First-principles data

Crystal  Symmetry  Functional  Result
C38H28N2O8  P-1  r2SCAN+rVV10  average Bader charge of C 0.21 e; average Bader charge of H 0.16 e; average Bader charge of O -1.24 e; average Bader charge of N -1.33 e
FrClO4  Pnma  DFT-r2SCAN  average Bader charge of Fr 0.96 e; average Bader charge of Cl 3.32 e; average Bader charge of O -1.07 e
Tl2SrNpSe4  P2/m  r2SCAN+rVV10  average Bader charge of Tl 0.56 e; average Bader charge of Sr 1.48 e; average Bader charge of Np 1.89 e; average Bader charge of Se -1.12 e
Y6IrBr10  P-1  r2SCAN+rVV10  average Bader charge of Y 1.82 e; average Bader charge of Ir -3.24 e; average Bader charge of Br -0.77 e
HfPd14Cu  P4/mmm  DFT-r2SCAN  average Bader charge of Hf 1.87 e; average Bader charge of Pd -0.16 e; average Bader charge of Cu 0.32 e
Ni2Cu  P-3m1  DFT-r2SCAN  average Bader charge of Ni -0.01 e; average Bader charge of Cu 0.02 e
KTaS5  P21/c  DFT-r2SCAN  average Bader charge of K 0.86 e; average Bader charge of Ta 2.12 e; average Bader charge of S -0.59 e
WCrMn2Fe2Al2  P-4m2  DFT-r2SCAN  average Bader charge of W -0.50 e; average Bader charge of Cr 0.29 e; average Bader charge of Mn -0.26 e; average Bader charge of Fe -0.65 e; average Bader charge of Al 1.01 e
Cu2S  Pn-3m  DFT-r2SCAN  average Bader charge of Cu 0.41 e; average Bader charge of S -0.82 e
Ba2PdH4  Pnma  DFT-r2SCAN  average Bader charge of Ba 1.36 e; average Bader charge of Pd -0.56 e; average Bader charge of H -0.54 e
CuOsBr6  C2/m  r2SCAN+U+rVV10  average Bader charge of Cu 0.78 e; average Bader charge of Os 1.11 e; average Bader charge of Br -0.32 e
K3Na2CuF9  P21/m  DFT-r2SCAN  average Bader charge of K 0.90 e; average Bader charge of Na 0.90 e; average Bader charge of Cu 1.76 e; average Bader charge of F -0.70 e
La2Sc2Si2N  I4/mmm  DFT-r2SCAN  average Bader charge of La 1.39 e; average Bader charge of Sc 1.63 e; average Bader charge of Si -2.08 e; average Bader charge of N -1.89 e
calcium metaphosphate  C2/c  DFT-r2SCAN  average Bader charge of Ca 1.68 e; average Bader charge of P 3.88 e; average Bader charge of O -1.57 e
RbAcCuO3  C2/m  r2SCAN+U  average Bader charge of Rb 0.82 e; average Bader charge of Cu 0.96 e; average Bader charge of Ac 2.21 e; average Bader charge of O -1.33 e
Na3IrCl6  P21/c  DFT-r2SCAN  average Bader charge of Na 0.89 e; average Bader charge of Ir 1.07 e; average Bader charge of Cl -0.62 e
TiCo2Al3  P4/mmm  DFT-r2SCAN  average Bader charge of Ti 0.73 e; average Bader charge of Co -2.23 e; average Bader charge of Al 1.24 e
La2PtCu4Ga3  P-4m2  DFT-r2SCAN  average Bader charge of La 1.57 e; average Bader charge of Pt -1.06 e; average Bader charge of Cu -0.38 e; average Bader charge of Ga -0.19 e
Tl2PuBr6  P21/c  r2SCAN+U  average Bader charge of Tl 0.73 e; average Bader charge of Pu 2.09 e; average Bader charge of Br -0.59 e
Zr4Nb2Ga3N3  C2/c  DFT-r2SCAN  average Bader charge of Zr 1.61 e; average Bader charge of Nb 1.07 e; average Bader charge of Ga -0.98 e; average Bader charge of N -1.88 e
C8H8CuN4NaO2Se4  P21/c  r2SCAN+rVV10  average Bader charge of Na 0.90 e; average Bader charge of Cu 0.51 e; average Bader charge of C 0.47 e; average Bader charge of O -1.25 e; average Bader charge of N -1.30 e; average Bader charge of H 0.34 e
Ge2MoF8  P-1  r2SCAN+U+rVV10  average Bader charge of Ge 1.57 e; average Bader charge of Mo 2.64 e; average Bader charge of F -0.72 e
LaRu2PdGa4  R-3m  DFT-r2SCAN  average Bader charge of La 1.47 e; average Bader charge of Ru -0.79 e; average Bader charge of Pd -0.53 e; average Bader charge of Ga 0.16 e
RbKTe2  P-62m  r2SCAN+rVV10  average Bader charge of Rb 0.78 e; average Bader charge of K 0.80 e; average Bader charge of Te -0.79 e
CrZn4  I4/m  DFT-r2SCAN  average Bader charge of Cr 0.55 e; average Bader charge of Zn -0.14 e
Zr2Rh3Au  P-3m1  DFT-r2SCAN  average Bader charge of Zr 1.73 e; average Bader charge of Rh -0.90 e; average Bader charge of Au -0.77 e
MgAgZn  Imma  DFT-r2SCAN  average Bader charge of Mg 1.52 e; average Bader charge of Ag -1.12 e; average Bader charge of Zn -0.41 e
HfCo2B2  I4/mmm  DFT-r2SCAN  average Bader charge of Hf 1.87 e; average Bader charge of Co -0.26 e; average Bader charge of B -0.67 e
NiIn2  Fddd  DFT-r2SCAN  average Bader charge of Ni -0.46 e; average Bader charge of In 0.23 e
C12H32S2Si4  P-1  r2SCAN+rVV10  average Bader charge of Si 2.16 e; average Bader charge of C -0.79 e; average Bader charge of H 0.03 e; average Bader charge of S -0.01 e
K2AcReN4  I-4  DFT-r2SCAN  average Bader charge of K 0.82 e; average Bader charge of Ac 2.09 e; average Bader charge of Re 2.26 e; average Bader charge of N -1.49 e
Na5AlO4  Pbca  DFT-r2SCAN  average Bader charge of Na 0.85 e; average Bader charge of Al 2.52 e; average Bader charge of O -1.69 e